W₂CuYbO₈ (space group P2/c)
functional: HSE06
computed E_gap: 1.20 eV

double perovskite AlSr₂SbO₆
functional: PBE0@PBE
computed E_gap: 4.77 eV

Pb2HgO2Cl2 (space group C2/m)
functional: r2SCAN+rVV10
computed E_gap: 2.59 eV

MoTa₂Hf (space group P4/mmm)
functional: N12
computed E_gap: 0.00 eV